Calculated properties

Within r²SCAN+rVV10, MgBi2 in C2/m is found to have a Bi 6s electron count per atom (filled states) of 1.9, a centre of gravity of the occupied Bi 6s states with respect to the Fermi energy of -10.90 eV, a Bi 6p electron count per atom (filled states) of 3.5 and a centre of gravity of the occupied Bi 6p states with respect to the Fermi energy of -2.63 eV. Within DFT (r2SCAN), iron cobalt phosphide (FeCoP) in #189 is found to have a magnetic moment at the Fe site of 1.06 μB and a magnetic moment at the Co site of 1.18 μB.